crystal, space group, functional, volume [Å³ per atom]
Hf3ZrC3N, Pm-3m, DFT-r2SCAN, 12
hexagonal RbAlPH, "P6_3mc, No. 186", DFT-PBEsol, 21
orthorhombic GaAlBAs3, "Imm2, No. 44", MACE-MPA-0 (machine-learned potential), 20
tetragonal RbIF, "I4/mmm, No. 139", DFT-r2SCAN, 31
trigonal Co3NiCu8, "P-3m1, No. 164", DFT-PBEsol, 11
HfPd2Zn2, I4/mmm, DFT-PBEsol, 15
orthorhombic Y4GaSn3, "Pmm2, No. 25", DFT-r2SCAN, 27
orthorhombic La6SbS4, "Cmcm, No. 63", r²SCAN+rVV10, 28
MgZnTe2, P-4m2, DFT-r2SCAN, 31
cubic Tl7Sb2, "Im-3m, No. 229", r²SCAN+rVV10, 30
HfZr6In, P4/mmm, DFT-r2SCAN, 23
HfCr2TiN2, Pm, MACE-MPA-0 (machine-learned potential), 12